First-principles data

DFT-r2SCAN predicts that MgOsO4 (Cmmm) has a unit cell volume (12 atoms) of 130.0 Å³.
DFT (LDA) predicts that Cd$_{5}$PbSe$_{6}$ (P$\bar{3}$m1) has a unit cell volume (12 atoms) of 271.9 Å³ and a volume per atom of 22.66 Å³.
DFT-r2SCAN predicts that YMg11Ni (C2/m) has a cell volume V (Z = 2) of 568.1 Å³.
MACE-MPA-0+D3(BJ) (machine-learned potential) gives chalcopyrite AgInSe2 (I-42d) a conventional cell volume (16 atoms) of 444.8 Å³ and a volume per atom of 27.80 Å³.
GFN1-xTB (tight binding) predicts that Mo$_{15}$Se$_{19}$Sn$_{2}$ (R$\bar{3}$c) has a unit cell volume (hexagonal axes) of 4860 Å³ and a number of formula units Z of 6.
PET-OMAD-S (machine-learned potential) predicts that Al$_{2}$GaInP$_{4}$ (P$\bar{4}$m2) has a volume of the conventional unit cell of 172.1 Å³ and a number of formula units Z of 1.
r²SCAN+rVV10 gives Be$_{12}$Se$_{15}$Zn$_{4}$ (I$\bar{4}$3m) a unit cell volume of 1100 Å³ and a number of atoms in the cell of 62.
DFT-r2SCAN gives CuMgRbTe$_{2}$ (I$\bar{4}$m2) a volume of the conventional unit cell (Z = 2) of 301.2 Å³.
PET-OMAD-S (machine-learned potential) gives α-Ga2O3 (R-3c) a unit cell volume (hexagonal axes, Z = 6) of 291.7 Å³.
DFT-r2SCAN predicts that double perovskite La$_{2}$MnO$_{6}$Ti has a conventional cell volume of 253.8 Å³, a number of formula units Z of 2 and a volume per atom of 12.69 Å³.
DFT-PBEsol gives B$_{3}$Ga$_{2}$NSb$_{4}$ (R3m) a cell volume (hexagonal axes) of 562.7 Å³ and a number of atoms in the cell of 30.
r²SCAN+rVV10 predicts that GeNiS$_{3}$ (P$\bar{3}$1m) has a unit cell volume of 187.8 Å³, a number of atoms in the cell of 10 and a volume per atom of 18.78 Å³.
DFT-PBE gives ZnGeAs$_{2}$ (zinc germanium arsenide) (R3m) a conventional cell volume (hexagonal axes, 12 atoms) of 288.3 Å³.
LAK gives Fe7Co (Im-3m) a unit cell volume of 199.0 Å³ and a number of formula units Z of 2.
DFT-PBE predicts that HfO$_{4}$W (C2/m) has a unit cell volume of 309.3 Å³ and a number of formula units Z of 4.
DFT-PBEsol gives MoNb$_{2}$Ni (P4/mmm) a unit cell volume (Z = 1) of 60.84 Å³ and a volume per atom of 15.21 Å³.
DFT-r2SCAN predicts that Al$_{6}$Ga$_{2}$Mn (P$\bar{6}$2m) has a volume of the conventional unit cell of 138.6 Å³, a number of formula units Z of 1 and a volume per atom of 15.40 Å³.
DFT-r2SCAN predicts that Hf$_{2}$Sb$_{2}$Si$_{2}$Tl (I4/mmm) has a unit cell volume (14 atoms) of 324.5 Å³.
DFT-r2SCAN predicts that Co$_{3}$Te$_{4}$ (Fd$\bar{3}$m) has a cell volume V (Z = 8) of 1226 Å³.
DFT-r2SCAN predicts that Al$_{2}$BiP (I$\bar{4}$2d) has a unit cell volume of 409.3 Å³ and a number of atoms in the cell of 16.
DFT-r2SCAN predicts that F$_{5}$LiNi$_{2}$ (Cmcm) has a unit cell volume (32 atoms) of 372.8 Å³ and a volume per atom of 11.65 Å³.
rev-vdW-DF2 predicts that ScMoBe4 (P-6m2) has a cell volume (12 atoms) of 136.9 Å³.
DFT-HSE06 gives Rh$_{3}$W (P6$_{3}$/mmc) a unit-cell volume (8 atoms) of 110.6 Å³.
DFT-r2SCAN gives BPt$_{6}$Y$_{2}$ (Fm$\bar{3}$m) a unit cell volume of 588.6 Å³, a number of atoms in the cell of 36 and a volume per atom of 16.35 Å³.